When monoclinic HfAs₈O₁₈ (C2/c) is calculated with r²SCAN, the conduction-band effective mass is 2.00 m₀. When tetragonal CoNi₂Ga₃ (P4/mmm) (at 6 GPa) is calculated with HSE06, the lowest zone-center optical phonon frequency (negative if imaginary) is 113.8 1/cm. When the (0 1 1) monoclinic Ba₂SiTe₂Se₂ surface (P2₁/m) (BaTe termination above Se, from the bulk band edges) is calculated with HSE06, the surface IP is 4.73 eV. When the ZrB₂(0001) (P6/mmm)/Co(0001) (P6₃/mmc) interface is calculated with r2SCAN+rVV10, the work of interfacial separation is 5.28 J/m², the shortest film–substrate distance is 2.03 angstrom and the work function of ZrB₂ minus that of Co is 1.05 eV.